Computed values

Cd4Zn3S6Se in R3m, No. 160
functional: DFT-HSE06
unit cell volume (hexagonal axes): 987.3 Å³
number of atoms in the cell: 42

Y2AlGaO6 in R3
functional: DFT-r2SCAN
volume of the conventional unit cell (hexagonal axes, 30 atoms): 350.9 Å³

Al7AsSb6 in I-4m2, No. 119
functional: PET-OMAD-S (machine-learned potential)
unit-cell volume (Z = 2): 788.8 Å³

BaAl2PbO6 in R-3, No. 148
functional: HISS
unit cell volume (hexagonal axes, 30 atoms): 436.0 Å³
volume per atom: 14.53 Å³

Bi12HfO20 in I23, No. 197
functional: r2SCAN+rVV10
unit-cell volume (Z = 2): 1055 Å³

HfZr3C in Pm-3m, No. 221
functional: BEEF-vdW
cell volume V: 98.30 Å³
number of formula units Z: 1
volume per atom: 19.66 Å³

Sr3LaTaAl3O12 in Amm2, No. 38
functional: MACE-MPA-0 (machine-learned potential)
cell volume: 473.0 Å³
number of atoms in the cell: 40

PbBi4Si5O18 in Pm, No. 6
functional: DFT-r2SCAN
volume of the unit cell (Z = 1): 406.6 Å³

Mo3Ru6Ni in P3m1
functional: DFT-PBEsol
unit cell volume (10 atoms): 137.3 Å³

GaAl3As3Sb in Ima2, No. 46
functional: SevenNet-0 (machine-learned potential)
unit-cell volume: 801.6 Å³
number of formula units Z: 4

β-ZrSi in Cmcm
functional: WC
volume of the unit cell (Z = 4): 138.9 Å³

La5NiIn2 in Pbam, No. 55
functional: DFT-r2SCAN
cell volume V: 504.8 Å³
number of formula units Z: 2